DFT results

- zinc-blende GaP (space group F-43m): PBEsol unit cell volume 160.7 Å³, number of atoms in the cell 8
- ThOF$_{2}$ (space group P2$_{1}$/m): r2SCAN unit cell volume (8 atoms) 125.4 Å³
- GeSi2C3 (space group P63mc): PBE volume of the conventional unit cell (Z = 2) 133.4 Å³
- ZrSi (space group Cmmm): PBEsol unit cell volume (4 atoms) 69.83 Å³, volume per atom 17.46 Å³
- InHgPSe (space group R3m): r2SCAN+rVV10 cell volume (hexagonal axes, 12 atoms) 324.1 Å³
- FeOsCaP$_{2}$ (space group I-4m2): PBEsol cell volume (Z = 2) 149.9 Å³
- TaW2N3 (space group R32): r2SCAN volume of the conventional unit cell (hexagonal axes, 18 atoms) 187.8 Å³, volume per atom 10.43 Å³
- Ag$_{2}$BeSiTe$_{4}$ (space group I-4): SevenNet-l3i5 (machine-learned potential) unit-cell volume (Z = 2) 463.9 Å³